Simulation summary

Compound & Space group & Functional & Result \\
\hline
RbNa2BeF6 & C2/c & r2SCAN shifted to the HSE06 gap & n(589 nm) at 31° from the a axis 1.28; index of refraction for b-polarized light (589 nm) 1.28; refractive index (589 nm, 57° from c) 1.43 \\
RbK2YV2O8 & P-3m1, #164 & r2SCAN shifted to the HSE06 gap & no(589 nm) 1.83; refractive index n in the crystallographic c direction at λ = 589 nm 1.91 \\
Ba2SmInTe5 & Cmc21 & r2SCAN+rVV10 shifted to the HSE06 gap & refractive index along the a axis at 589 nm 3.21; index of refraction for b-polarized light (589 nm) 2.96; refractive index n in the crystallographic c direction at λ = 589 nm 3.24 \\
Rb2Cr2O7 & P-1, #2 & r2SCAN shifted to the HSE06 gap & real part of the refractive index at 589 nm with the electric field 54° off the b axis 1.86; refractive index at 589 nm approximately along c* 1.93; n(589 nm) at 34° from the a axis 1.99 \\
SbPO2Cl6 & P21/c, #14 & r2SCAN+rVV10 shifted to the HSE06 gap & refractive index (589 nm, 41° from c) 1.74; n(589 nm) at 23° from the a axis 1.79; index of refraction for b-polarized light (589 nm) 1.81 \\
BaSrCr2O8 & R-3, #148 & r2SCAN shifted to the HSE06 gap & no(589 nm) 2.07; refractive index n in the crystallographic c direction at λ = 589 nm 2.05 \\
LiLaNp2O8 & Cmmm, #65 & r2SCAN shifted to the HSE06 gap & refractive index along the a axis at 589 nm 2.18; index of refraction for b-polarized light (589 nm) 1.92; refractive index n in the crystallographic c direction at λ = 589 nm 2.28 \\
Mg2InMoO6 & P1 & r2SCAN+U shifted to the HSE06 gap & refractive index n for 589 nm light polarised nearly perpendicular to (010) 2.12; refractive index (589 nm, 46° from c) 2.15; n(589 nm) at 20° from the a axis 2.27 \\
K4MgBr6 & R-3c, #167 & r2SCAN+rVV10 shifted to the HSE06 gap & no(589 nm) 1.71; refractive index n in the crystallographic c direction at λ = 589 nm 1.72 \\
HoCrBr6 & C2, #5 & r2SCAN+U+rVV10 shifted to the HSE06 gap & refractive index at 589 nm approximately along c* 2.05; n(589 nm) at 5° from the a axis 2.10; index of refraction for b-polarized light (589 nm) 2.10 \\
C8H7N3O4 & P-1 & r2SCAN+rVV10 shifted to the HSE06 gap & real part of the refractive index at 589 nm with the electric field 41° off the b axis 1.47; refractive index (589 nm, 45° from c) 2.01; n(589 nm) at 38° from the a axis 2.04 \\
C5H4N2O3S2 & P-1, #2 & r2SCAN+rVV10 shifted to the HSE06 gap & refractive index (589 nm, 45° from c) 1.60; n(589 nm) at 37° from the a axis 2.19; real part of the refractive index at 589 nm with the electric field 30° off the b axis 2.28 \\
ordered PbTe0.25Se0.75 & Cmmm, #65 & r2SCAN+rVV10 shifted to the HSE06 gap & refractive index along the a axis at 589 nm 6.02; index of refraction for b-polarized light (589 nm) 6.03; refractive index n in the crystallographic c direction at λ = 589 nm 6.07 \\
BaCuBr3 & P21/c & r2SCAN+rVV10 shifted to the HSE06 gap & refractive index along the a axis at 589 nm 1.93; index of refraction for b-polarized light (589 nm) 1.96; refractive index along c* at a wavelength of 589 nm 1.97 \\
AlSe & P63mc, #186 & r2SCAN+rVV10 shifted to the HSE06 gap & no(589 nm) 2.74; refractive index n in the crystallographic c direction at λ = 589 nm 2.57 \\
C5H5BF3NO & P-1 & r2SCAN+rVV10 shifted to the HSE06 gap & n(589 nm) at 43° from the a axis 1.45; refractive index (589 nm, 4° from c) 1.69; real part of the refractive index at 589 nm with the electric field 37° off the b axis 2.18 \\